Computed values

InAlNbSe5 [C2] by r²SCAN+rVV10 → volume of the conventional unit cell (64 atoms) 1655 Å³
PbGe2Se3 [P-3m1] by PBE → conventional cell volume 150.1 Å³, number of atoms in the cell 6
SrCuGa3 [I4mm] by HSE06 → cell volume V 200.1 Å³, number of formula units Z 2
orthorhombic Y3NbO7 [Cmcm, orthorhombic] by HSE06 → unit cell volume 571.3 Å³, number of formula units Z 4
triclinic BaCaP2As2 [P-1, triclinic] by r2SCAN → unit-cell volume 302.1 Å³, number of formula units Z 2
rhombohedral Cd2PCl [R3m, rhombohedral] by revPBE+D3 → unit cell volume (hexagonal axes, Z = 3) 336.0 Å³
BaYPb [I4/mmm] by r2SCAN → unit cell volume 459.3 Å³, number of atoms in the cell 12, volume per atom 38.28 Å³
monoclinic TiVO4(OH) [P21/c, monoclinic] by r²SCAN+U+rVV10 → unit-cell volume 346.9 Å³, number of formula units Z 4, volume per atom 10.84 Å³
orthorhombic Ti3MoC4 [Pmmm, orthorhombic] by PBE → unit cell volume 81.36 Å³, number of formula units Z 1, volume per atom 10.17 Å³
orthorhombic TiNbSi4 [F222, orthorhombic] by PW91 → cell volume 350.2 Å³, number of formula units Z 4
TaPd3 [Pmmn] by EAM (force field) → unit cell volume 126.4 Å³, number of formula units Z 2
monoclinic YZr5N6 [C2/m, monoclinic] by r2SCAN → unit cell volume 297.6 Å³, number of formula units Z 2
Hf9Re4Si [P63/mmc] by r2SCAN → unit-cell volume 545.4 Å³, number of atoms in the cell 28, volume per atom 19.48 Å³
cubic Hf2Rh6B [Fm-3m, cubic] by r2SCAN → cell volume 509.4 Å³, number of atoms in the cell 36
monoclinic Zn4TeS2Se [Pm, monoclinic] by LDA → volume of the conventional unit cell 169.5 Å³, number of formula units Z 1
cubic AgI [Fm-3m, cubic] by LDA → cell volume V (8 atoms) 204.8 Å³, volume per atom 25.60 Å³